First-principles data

With r²SCAN+rVV10, we obtain for Ba8CuN2 [C2/m] a shortest Ba–N bond length of 2.47 Å and a shortest Ba–Cu bond length of 3.18 Å.
Calculations on B$_{2}$SnTa$_{5}$ [I4/mcm, No. 140] with r2SCAN yield a mean imaginary part of the interband dielectric function from 800 to 2500 nm of 34.
Calculations on AlSiTa [P2$_{1}$/m, No. 11] (superlattice with 4/4 periodicity) with r2SCAN yield a theoretical density of 8.497 g/cm³, an average nearest-neighbor distance ⟨d$_{NN}$⟩ of 2.592 Å, an a of 8.675 Å, a unit cell dimension b of 3.641 Å, a c lattice constant of 11.68 Å and an angle between the a and c axes of the conventional cell of 90.32 degrees.
With mBEEF, we obtain for SrAuTeF [P4/nmm] a m$_{h}$* (harmonic average over directions) of 0.447 m0.
Calculations on potassium metaphosphate [P2$_{1}$/c, No. 14] with r²SCAN with spin–orbit coupling yield a valence-band spin splitting of 0.00 meV, a valence-band linear Rashba/Dresselhaus spin-splitting coefficient of 0.00 eV Å, a spin splitting of the conduction band of 0.00 meV and a k-linear conduction-band spin-splitting coefficient of 0.00 eV Å.
With SevenNet-l3i5 (machine-learned potential), we obtain for Rb2Pb2AsP [R3m] (remark: without LO-TO splitting) a top zone-centre optical mode of 226 cm⁻¹.
Calculations on Al$_{2}$BiSb [I$\bar{4}$2d, No. 122] with HSE06 yield a calculated minimum direct band gap of 1.27 eV, a calculated band gap with SOC of 0.85 eV and a calculated minimum direct band gap with spin-orbit coupling of 0.85 eV.
With r2SCAN, we obtain for Sc3MgAl [Cmcm] a G-modulus of 40.9 GPa, an E of 101 GPa, a Poisson's ratio σ of 0.24, a theoretical density of 2.83 g/cm³, a bulk modulus (K) of 64.2 GPa and a universal anisotropy index (5G_V/G$_{R}$ + K$_{V}$/K$_{R}$ − 6) of 3.3.